GGA-PBEsol run on tetragonal ZnCa4Sr3 in #123 finished: volume of the unit cell (8 atoms) = 318.7 Å³, volume per atom = 39.84 Å³
HSE run on hexagonal NiTiGe in #189 finished: unit cell volume (Z = 3) = 122.6 Å³
PBE+rVV10L run on trigonal SnSeTe in #164 finished: volume of the conventional unit cell = 175.9 Å³, number of atoms in the cell = 6
PET-OMAD-S (machine-learned potential) run on WTaRh3Al7 in P312 finished: unit cell volume (12 atoms) = 177.6 Å³
PET-MAD-S 1.6 (machine-learned potential) run on Sn3Si6C in Cm finished: unit cell volume = 437.2 Å³, number of formula units Z = 2, volume per atom = 21.86 Å³
BEEF-vdW run on monoclinic Zn2Be2Te3S in #8 finished: volume of the conventional unit cell = 386.7 Å³, number of formula units Z = 2
PBE+D3(BJ) run on rhombohedral BiSbTe3 in #160 finished: unit-cell volume (hexagonal axes, Z = 3) = 488.0 Å³, volume per atom = 32.53 Å³
r2SCAN+rVV10 run on tetragonal Ga15In16PtSb32 in #119 finished: unit cell volume (128 atoms) = 4018 Å³